DFT results

Na2Mg2AsBi in P4mm
functional: HSE
atomic volume: 25.8 A^3/atom